With G0W0@r2SCAN, we obtain for CaBeO₂ (space group P3₁21, No. 152) a calculated difference between the direct and fundamental G0W0 band gaps without excitonic effects of 0.23 eV.